RhNiCu (P3m1)
functional: HSE06
cell volume per atom: 13 Å³/atom

HfTaN2 (P-3m1, No. 164)
functional: r2SCAN+SOC
cell volume per atom: 11 Å³/atom